Computed values

[DFT (r2SCAN)] As1 La1 Mn1 O6 [#149]: net magnetic moment = 0.0 μB/atom
[DFT (r2SCAN)] Sr3CdIrO6 [R-3c]: net magnetic moment = 0.1 μB/atom
[DFT (r2SCAN)] B1 Na3 O3 [#14]: net magnetic moment = 0.0 μB/atom
[DFT (r2SCAN)] Cr2 V1 W1 [#216]: net magnetic moment = 0.0 μB/atom
[DFT (r2SCAN)] CaCoIn5 [P4/mmm]: net magnetic moment = 0.0 μB/atom
[vdW-DF-C09] Au4 Mg3 Mn1 [#139], +2.25% biaxial strain parallel to (001): net magnetic moment = 0.5 μB/atom
[DFT (r2SCAN)] B1 Mn4 Y1 [#191]: net magnetic moment = 0.8 μB/atom
[DFT (r2SCAN)] Cu2 Gd2 Sn1 [#65] (remark: the magnetic order is undecided): net magnetic moment = 0.0 μB/atom